| formula | space group | case | method | remark | result | expt. |
|---|---|---|---|---|---|---|
| BeTe | F-43m | +4.5% shear strain between [110] and [001] | DFT (PBEsol) | - | lowest optical phonon at the zone centre (negative if imaginary) 456.7 cm⁻¹; mean electronic relative permittivity 7.556; long-wavelength refractive index (mean over directions) 2.749 | unstrained BeTe (F-43m): refractive index = 2.65 (at 589 nm); unstrained BeTe (zinc blende, F-43m): electronic permittivity = 7 (298 K, infrared reflection) |
| Y2TeS | P63/mmc | - | r2SCAN meta-GGA | - | volume 24.9 Å³ per atom | - |
| LiRbN2H4S2O6 | P-1 | - | r2SCAN meta-GGA | - | nearest neighbours (N–H) 1.02 Å; nearest neighbours (S–O) 1.45 Å; nearest neighbours (Li–O) 1.90 Å; nearest neighbours (Rb–O) 2.88 Å | - |
| KMnS2 | I-4m2 | - | r2SCAN meta-GGA | - | net moment 1.00 μB per atom | - |
| AsP2S6 | P-31m | - | r2SCAN+D3(BJ) | - | energy of formation -0.09 eV per atom | - |
| CoVP | Pnma | - | r2SCAN meta-GGA | - | bulk modulus 214 GPa | - |
| TcSn7Cd8Cu16Te24Se8 | Cm | - | r2SCAN+rVV10 | - | bulk modulus 55 GPa | - |
| CrP2Se6 | R3 | evaluated at temperature T = 300 K | r2SCAN+rVV10 | metallic, and in good metals electrons carry most of the heat; the lattice part leaves out scattering by electrons, so may be too high | lattice thermal conductivity within one 100 nm grain (a) 2.9 W/(m K); lattice thermal conductivity within one 100 nm grain (b) 2.9 W/(m K); lattice thermal conductivity within one 100 nm grain (c) 0.55 W/(m K) | - |